rhombohedral Cs2 O12 Te3 Ti1 (space group No. 166) | r2SCAN meta-GGA | volumetric mass density 5.59 g/cm^3 | E$_{hull}$ (compound itself excluded from the hull) -104 meV atom⁻¹ | cohesion energy 4.33 eV atom⁻¹
tetragonal Na4 Se4 Sn1 (space group No. 114) | r2SCAN+rVV10 | volumetric mass density 3.68 g/cm^3 | E$_{hull}$ (compound itself excluded from the hull) -32 meV atom⁻¹ | cohesion energy 3.17 eV atom⁻¹; vs measured: Na4 Se4 Sn1 (tetragonal): density = 3.607 g/cm³ (single crystal, calculated from X-ray cell)
monoclinic Mg4 O9 V5 (space group No. 12) | r2SCAN+U | volumetric mass density 4.68 g/cm^3 | E$_{hull}$ (compound itself excluded from the hull) 14 meV atom⁻¹
orthorhombic Bi3 Sr2 (space group No. 52) | r2SCAN meta-GGA | volumetric mass density 7.44 g/cm^3 | E$_{hull}$ (compound itself excluded from the hull) -10 meV atom⁻¹ | cohesion energy 2.93 eV atom⁻¹ | DOS at E$_F$ 0.26 per eV per atom
monoclinic Cl3 Mn1 (space group No. 12) | r2SCAN+rVV10 | volumetric mass density 2.91 g/cm^3 | E$_{hull}$ (compound itself excluded from the hull) -55 meV atom⁻¹ | cohesion energy 3.26 eV atom⁻¹
Na2LuZn3Ge3 (space group P3m1) | r2SCAN meta-GGA | volumetric mass density 5.92 g/cm^3 | E$_{hull}$ (compound itself excluded from the hull) 33 meV atom⁻¹ | cohesion energy 2.81 eV atom⁻¹ | DOS at E$_F$ 0.25 per eV per atom
monoclinic O6 W1 Y2 (space group No. 13) | r2SCAN+rVV10 | volumetric mass density 6.85 g/cm^3 | E$_{hull}$ (compound itself excluded from the hull) -69 meV atom⁻¹ | cohesion energy 7.17 eV atom⁻¹; vs measured: O6 W1 Y2 (P21/m): density = 6630 kg/m³
triclinic Ba1 Gd1 Mo2 O6 (space group No. 2) | r2SCAN+U | volumetric mass density 7.31 g/cm^3 | E$_{hull}$ (compound itself excluded from the hull) 56 meV atom⁻¹